First-principles data

Formula & Symmetry & Method & Remark & Result \\
\hline
Al₃B₃N₅P & Amm2 & rev-vdW-DF2 & - & volume of the conventional unit cell (24 atoms) 296.9 Å³; volume per atom 12.37 Å³ \\
LiZn₂InO₄ & I-42m & DFT (r2SCAN) & - & volume of the conventional unit cell (Z = 2) 196.0 Å³ \\
Cu₂HgSiSe₄ & I-42m & DFT (r2SCAN) & - & volume of the conventional unit cell 360.8 Å³; number of formula units Z 2 \\
ordered GeS₀.₅Te₀.₅ & R-3m & hybrid DFT (HSE06) & - & unit cell volume (hexagonal axes, 24 atoms) 549.5 Å³ \\
BaLiCuAs₂ & P4/nmm & HSE03 & - & volume of the unit cell 209.6 Å³; number of atoms in the cell 10 \\
Ge₃C₅ & P-43m & DFT (PBE) & - & unit-cell volume 82.96 Å³; number of atoms in the cell 8 \\
MnRh₄ & I4/m & DFT (PBEsol) & not the ground state & conventional cell volume 132.6 Å³; number of atoms in the cell 10 \\
Co₂CuAl₂ & R-3m & EAM (force field) & - & unit-cell volume (hexagonal axes) 198.9 Å³; number of formula units Z 3 \\
ScNi5Al7 & Imm2 & DFT (r2SCAN) & - & cell volume V 347.6 Å³; number of formula units Z 2; volume per atom 13.37 Å³ \\
Ti5RhGa6 & Immm & DFT (r2SCAN) & - & unit cell volume 365.0 Å³; number of formula units Z 2 \\
W₄IrPt₃ & Fmm2 & PET-OMat-S (machine-learned potential) & - & unit-cell volume 494.3 Å³; number of formula units Z 4 \\
ZnGaAl & F-43m & DFT (PBEsol) & - & cell volume 209.7 Å³; number of atoms in the cell 12 \\
Ni7PtAl4 & Pm & EAM (force field) & doubtful: it relaxed to a cell whose proportions differ from the given one's by over 8% & unit cell volume 154.2 Å³; number of atoms in the cell 12 \\
C₁₂H₄I₄O₂S₄ & P-1 & r²SCAN+rVV10 & - & unit cell volume 431.7 Å³; number of formula units Z 1 \\
Li₃In & I4/mmm & DFT (PBEsol) & - & unit cell volume (8 atoms) 143.2 Å³; volume per atom 17.91 Å³ \\
La₂Ti₃O₉ & P6₃/m & DFT (r2SCAN) & - & volume of the conventional unit cell 441.6 Å³; number of atoms in the cell 28 \\
LuHgSn & F-43m & DFT (PBEsol) & - & cell volume (12 atoms) 311.7 Å³; volume per atom 25.98 Å³ \\
Ca3BeGe6 & Pm & DFT (r2SCAN) & - & cell volume V 225.5 Å³; number of formula units Z 1 \\
Al₂B₄N₃As₃ & Amm2 & BEEF-vdW & - & unit cell volume 375.2 Å³; number of formula units Z 2 \\
SrCd₂F₆ & P-31m & PET-MAD-S 1.6+D3(BJ) (machine-learned potential) & - & conventional cell volume 148.4 Å³; number of atoms in the cell 9 \\
AgBiNb4O12 & P-1 & DFT (PBE) & - & cell volume (18 atoms) 323.1 Å³ \\
Pb₄S₃ & C2/m & hybrid DFT (HSE06) & - & unit cell volume (Z = 2) 382.5 Å³ \\
SnSi4C5 & R3m & DFT (LDA) & - & unit cell volume (hexagonal axes) 337.4 Å³; number of atoms in the cell 30 \\
YZrIr2Al & I-4m2 & HSEsol+SOC & - & volume of the conventional unit cell (10 atoms) 193.4 Å³; volume per atom 19.34 Å³ \\
ordered Mg₀.₇₅Zn₀.₂₅O & R-3m & revPBE+D3(BJ) & - & unit-cell volume (hexagonal axes) 229.5 Å³; number of atoms in the cell 24; volume per atom 9.562 Å³ \\
ordered HgS₀.₄Se₀.₄Te₀.₂ & Imm2 & DFT (PBEsol) & - & unit cell volume (20 atoms) 572.3 Å³ \\
DySbO₄ & P-1 & DFT (r2SCAN) & - & unit cell volume 299.8 Å³; number of formula units Z 4 \\
Ga5As3Sb2 & R3m & DFT (PBE) & - & volume of the conventional unit cell (hexagonal axes) 786.6 Å³; number of atoms in the cell 30; volume per atom 26.22 Å³ \\
C4AF & Ima2 & r²SCAN+U & - & cell volume (36 atoms) 432.4 Å³; volume per atom 12.01 Å³ \\
ordered Sn₀.₂₅Ge₀.₂₅Si₀.₅O₂ & Pmmm & DFT (r2SCAN) & - & unit cell volume 111.9 Å³; number of atoms in the cell 12; volume per atom 9.323 Å³ \\
AuGaTeS & Cc & r²SCAN+rVV10 & - & unit cell volume (16 atoms) 401.9 Å³; volume per atom 25.12 Å³ \\
Pb₅Se₄Te & I4/mmm & DFT (PBEsol) & - & unit-cell volume 589.3 Å³; number of formula units Z 2 \\